First-principles data

We ran hybrid DFT (HSE06) on Cs3Tl2GaO6 (C2/m) (-0.75% biaxial strain in the (010) plane) and found that its longest distance from Cs to its first shell of neighbours is 3.471 Å and its strain normal to the (010) plane is 0.935 %.